DFT results

Within r2SCAN meta-GGA, CoNb4Se8 in P63/mmc is found to have a net moment of 0.00 μB/formula unit.
RbSbO3 in I41md was studied in r2SCAN meta-GGA, where its net moment equals 0.00 μB/formula unit.